monoclinic Cl7K3Sb in Cm | r2SCAN+rVV10 | total spin moment: 0.00 μB per formula unit
cubic CaCo2 in Fd-3m | r2SCAN | net magnetisation per formula unit: 2.83 μ_B
rhombohedral KLuO2 in R-3m | r2SCAN | total magnetic moment per formula unit: 0.00 μB
orthorhombic Al2Mo3O12 in Pbcn | r2SCAN | total magnetic moment: 0.00 μB per formula unit
orthorhombic CuDy3Ni3 in Cmcm | r2SCAN (remark: 4f moments left out) | magnetic moment: 0.00 μB/formula unit
GdIrGa5 in P4/mmm | r2SCAN | net moment per formula unit: 0.00 μB
O2V(R) | r2SCAN+SOC | magnetic moment per formula unit: 1.00 μB
V4GaS8 in F-43m | r2SCAN | total spin moment: 5.01 μB/formula unit
Cs4RuO5 in C2 | r2SCAN | net magnetic moment: 0.00 μB per formula unit
trigonal Fe2Hg2Nb2O9 in P-3c1 | PBE+U | total magnetic moment: 0.00 μB/formula unit
hexagonal CaClHO in P6_3mc | optB86b-vdW | magnetic moment: 0.00 μB/formula unit
rhombohedral BeS4Zn3 in R3m | r2SCANh | magnetic moment: 0.00 μB/formula unit
Mo3Al8 in C2/m | PBE | net magnetic moment: 0.00 μB per formula unit
rhombohedral As7Cs2Na in R3m | r2SCAN+rVV10 | magnetic moment: 0.00 μB/formula unit
trigonal CaIrO6Pt in P312 | optB88-vdW (remark: another spin order may be lower) | total magnetic moment per formula unit: 2.98 μB
CrSnO4 in Cmmm | PBEsol+U | total spin moment per formula unit: 2.00 μB